Calculated properties

| formula | symmetry | system | method | result |
|---|---|---|---|---|
| AcIn | Pm-3m, no. 221 | non-spin-polarized | r2SCAN+rVV10 | ΔEf -0.6 eV atom⁻¹ |
| B2 VRu | Pm-3m | +1.8% shear strain between [001] and [110] | DFT-r2SCAN | avg. NN distance rNN 2.564 angstrom; shortest center-to-vertex distance in the Ru coordination polyhedron 2.564 angstrom; longest Ru–neighbour distance in the first coordination sphere 2.608 angstrom |
| Pb2Lu2O7 | Fd-3m, no. 227 | - | DFT-r2SCAN | magnetic moment 0.0 μ_B/atom |
| Li5Mg3Pd5Ge5 | R3m, no. 160 | compare: mixture | RPBE | Eg (RPBE) 0.00 eV |
| LaAu2Cd2 | I4/mmm, no. 139 | - | DFT-r2SCAN | highest zone-centre vibrational wavenumber excluding the longitudinal-optical (LO) shift 138 cm-1; wavenumber of the softest optical phonon 51 cm-1; vibrational frequency of lanthanum moving in phase with its own copies 77 cm-1 |
| BaY4Ga5 | Cmcm, no. 63 | - | DFT-PBE | volume 27 Å^3/atom |
| Zr3TiC4 | Pm-3m, no. 221 | point defect V_C^{×} (next to 6 Zr), vs. pure elements, 32 atoms/cell | DFT-r2SCAN | formation energy E_f 1.5 eV |
| rubidium germyl | Pnma, no. 62 | - | DFT-HSE06 | calculated lowest direct bandgap 3.33 eV |
| trimagnesium diphosphide | P-3m1, no. 164 | - | a calculation of effective masses (r2SCAN on HSE06's structure, without spin-orbit coupling) | effective hole mass mh* along the direction of smallest mass 0.17 m_0; mh* along the heaviest direction 1.56 m_0; VB1–VB2 splitting at the VBM 0.55 eV; minimum energy separation to the next conduction band for states near the CBM 3.00 eV; minimum VB1–VB2 splitting over states near the VBM 0.46 eV |
| LaCeNi4As4 | P4/mmm, no. 123 | - | DFT-r2SCAN | ΔEf -0.9 eV atom⁻¹ |
| HfBeB | P-6m2, no. 187 | - | r2SCAN+rVV10 | decomposition energy (negative if stable) -2 meV per atom; N(EF) 0.30 per eV per atom |
| Ba2AlSbO6 | Fm-3m, no. 225 | - | DFT-PBE | ρ 6.62 g cm⁻³; cohesive energy Ec 5.27 eV atom⁻¹ |